DFT results

Task: estimate the r2SCAN+rVV10 result for Pd2S [Fmm2, No. 42].
Answer: net magnetic moment 0.00 μB/formula unit

Q: What does HSE06 hybrid DFT give for SrPdMnGe2 [I-4m2, No. 119] (remark: other calculations of this phase find no net moment)?
A: The net magnetic moment is 3.76 μB/formula unit.

Q: What does r2SCAN meta-GGA give for KCuHfSe3 [Cmcm, No. 63]?
A: The net magnetic moment is 0.00 μB/formula unit.

Task: estimate the r2SCAN meta-GGA result for Bi4(Te2O10)(IO3)2Cl2 [Cc, No. 9].
Answer: net magnetic moment 0.00 μB/formula unit

Task: estimate the r2SCANh result for CsNaO2 [P63/mmc, No. 194].
Answer: net magnetic moment 0.00 μB/formula unit

Task: estimate the r2SCAN meta-GGA result for cadmium aluminum selenide [Fd-3m, No. 227].
Answer: net magnetic moment 0.00 μB/formula unit

Q: What does LAK give for PrFe4P12 [Im-3, No. 204] (remark: 4f moments left out)?
A: The net magnetic moment is 0.61 μB/formula unit.

Task: estimate the PW91 result for cubic BaFeO3 [Pm-3m, No. 221].
Answer: net magnetic moment 3.55 μB/formula unit

Task: estimate the r2SCAN+U result for Sr3LaCo2O8 [Amm2, No. 38].
Answer: net magnetic moment 0.00 μB/formula unit

Q: What does r2SCAN meta-GGA give for La3Ti20N30 [P2/m, No. 10]?
A: The net magnetic moment is 0.00 μB/formula unit.

Q: What does r2SCAN meta-GGA give for CsGaO2 [Fd-3m]?
A: The net magnetic moment is 0.00 μB/formula unit.

Task: estimate the HSE06 hybrid DFT result for Sb3O3(BO3) [P-1].
Answer: net magnetic moment 0.00 μB/formula unit

Q: What does GGA-PBE give for Li2Mn3C2 [Pbam, No. 55] (remark: another spin order may be lower)?
A: The net magnetic moment is 3.94 μB/formula unit.

Q: What does r2SCAN+U+rVV10 give for Fr2NaMoCl6 [Fm-3m, No. 225]?
A: The net magnetic moment is 0.00 μB/formula unit.

Q: What does r2SCAN meta-GGA give for Sr2FeCuAs2F2 [Pccm, No. 49]?
A: The net magnetic moment is 0.00 μB/formula unit.

Task: estimate the r2SCAN meta-GGA result for Sr2Y2Se5 [Cmcm, No. 63].
Answer: net magnetic moment 0.00 μB/formula unit

Task: estimate the r2SCAN meta-GGA result for cubic scandium trihydride.
Answer: net magnetic moment 0.00 μB/formula unit

Task: estimate the r2SCAN meta-GGA result for KMo4S8 [P-6m2, No. 187].
Answer: net magnetic moment 0.00 μB/formula unit

Task: estimate the r2SCAN meta-GGA result for Ni7Au2 [P-62m, No. 189] (remark: another spin order may be lower).
Answer: net magnetic moment 5.13 μB/formula unit

Q: What does r2SCAN meta-GGA give for Ba4Cu4Co2O4SeS3 [Amm2, No. 38] (remark: doubtful: the cells may be in different spin or electronic states, so their differences needn't come from the stated change; another spin order may be lower)?
A: The net magnetic moment is 5.50 μB/formula unit.

Task: estimate the RPBE result for WMoCo6 [P-6m2] (remark: other calculations of this phase find no net moment).
Answer: net magnetic moment 1.59 μB/formula unit

Q: What does r2SCAN meta-GGA give for hexagonal manganese antimonide?
A: The net magnetic moment is 3.73 μB/formula unit.

Q: What does r2SCAN meta-GGA give for thallium metavanadate [Pbcm, No. 57]?
A: The net magnetic moment is 0.00 μB/formula unit.

Task: estimate the r2SCAN meta-GGA result for MnTi2Te4 [C2/m, No. 12].
Answer: net magnetic moment 2.9 μB/formula unit

Task: estimate the r2SCAN meta-GGA result for β-magnesium arsenide.
Answer: net magnetic moment 0.00 μB/formula unit

Task: estimate the r2SCAN meta-GGA result for AgCuZn2Au2Si2Te8 [P2, No. 3].
Answer: net magnetic moment 0.00 μB/formula unit

Task: estimate the r2SCAN meta-GGA result for KMg2Zn2As3 [P-4m2, No. 115].
Answer: net magnetic moment 0.00 μB/formula unit

Q: What does r2SCAN+rVV10 give for Cd2MnBr6 [P-31m, No. 162]?
A: The net magnetic moment is 0.00 μB/formula unit.

Q: What does r2SCAN meta-GGA give for MnFe2Pd3 [Pmmm, No. 47] (remark: another spin order may be lower)?
A: The net magnetic moment is 11.20 μB/formula unit.

Task: estimate the DFT-LDA result for Pt5Ni4Cu [P4/mmm, No. 123] (remark: another spin order may be lower).
Answer: net magnetic moment 1.41 μB/formula unit

Task: estimate the r2SCAN meta-GGA result for LiEu2Ge3 [C2/m, No. 12].
Answer: net magnetic moment 0.00 μB/formula unit

Task: estimate the GGA-PBEsol result for TaRhCoMn [I-4m2, No. 119].
Answer: net magnetic moment 0.00 μB/formula unit